Nb3In (P4/mmm) by hybrid DFT (HSE06) -> unit cell volume 74.76 Å³, number of formula units Z 1
MnIn31As31S (R3m) by r²SCAN+rVV10 -> volume of the conventional unit cell (hexagonal axes, 192 atoms) 5361 Å³
BaCu<sub>2</sub>Ga<sub>3</sub> (Cmcm) by DFT (r2SCAN) -> unit cell volume (24 atoms) 447.6 Å³
TiNbCoAl<sub>5</sub> (P4/mmm) by RPBE -> unit-cell volume 123.9 Å³, number of formula units Z 1
C<sub>9</sub>H<sub>14</sub>N<sub>2</sub>O<sub>4</sub>Pt (P-1) by r²SCAN+rVV10 -> cell volume 498.0 Å³, number of formula units Z 2
In<sub>3</sub>AlP<sub>4</sub> (R-3m) by PET-OMAD-S (machine-learned potential) -> unit cell volume (hexagonal axes, 24 atoms) 460.7 Å³, volume per atom 19.19 Å³
sphalerite ZnSe by DFT-PBEsol -> unit-cell volume (Z = 4) 179.0 Å³, volume per atom 22.37 Å³
Mo2CoB2 (Immm) by HISS -> unit-cell volume (Z = 2) 98.44 Å³
Ca<sub>6</sub>RhCr<sub>3</sub>O<sub>12</sub> (R-3) by PBE+U -> conventional cell volume (hexagonal axes) 797.3 Å³, number of atoms in the cell 66
Hf2TaSSe5 (Cm) by r²SCAN+D3(BJ) -> volume of the conventional unit cell (Z = 2) 424.0 Å³
Zn2Al2N2SO (Pm) by DFT-PBEsol -> cell volume V 102.8 Å³, number of atoms in the cell 8
PrAuAl<sub>3</sub> (I4mm) by TM -> cell volume 199.4 Å³, number of formula units Z 2, volume per atom 19.94 Å³